DFT results

At the r2SCAN level, Mg2N3Sb (Cm) shows a conventional cell volume of 331.4 Å³ and a number of atoms in the cell of 24.
According to PBEsol, CoGa2Mn3W2 (I4mm) has a unit cell volume of 198.6 Å³, a number of formula units Z of 2 and a volume per atom of 12.41 Å³.